First-principles data

Compound & Symmetry & Method & Result \\
\hline
Ba2YNbO6 & I4/m & r²SCAN & unit cell volume (Z = 2) 302.0 Å³ \\
barium zirconium trisulfide & P6$_{3}$/mmc & PBEsol & unit-cell volume 243.2 Å³; number of formula units Z 2; volume per atom 24.32 Å³ \\
CuFeF$_{6}$ & P312 & r²SCAN & unit cell volume 88.48 Å³; number of atoms in the cell 8; volume per atom 11.06 Å³ \\
ScInN2 & P3m1 & LDA & unit cell volume 56.97 Å³; number of formula units Z 1 \\